Computed values

Q: What does r²SCAN give for Sn6Au3Ba2 in P-62m?
A: The Im ε_inter at ħω = 0.5 eV is 50, the Im ε_inter at ħω = 0.75 eV is 43, the Im ε_inter at ħω = 1 eV is 37, the Im ε_inter at ħω = 1.25 eV is 29, the Im ε_inter at ħω = 1.5 eV is 30 and the Im ε_inter at ħω = 2 eV is 23.

Q: What does r2SCAN+rVV10 give for AlCuNiCo in P4mm (constrained to the RuNiCuAl lattice)?
A: The DOS near EF (about ±0.2 eV) is 0.730 states/eV per atom, the mean Fermi velocity ⟨vF⟩ is 2.757 10⁵ m/s, the spin polarization near the Fermi level is -52.64 % and the maximum atom-resolved spin moment is 1.931 μ_B.